[r²SCAN+rVV10] TiN(001) on a spinel-type ZnAl2O4(001) substrate: film–substrate separation = 2.08 angstrom
[r²SCAN+rVV10] Ni(001) on a fluorite-type CaF2(110) substrate: film–substrate separation = 2.21 angstrom
[r²SCAN+rVV10] Ru(0001) on a scheelite-type PbWO4(101) substrate: film–substrate separation = 2.04 angstrom
[r²SCAN+rVV10] Au(001) on ThO2(111) (fluorite structure): film–substrate separation = 2.37 angstrom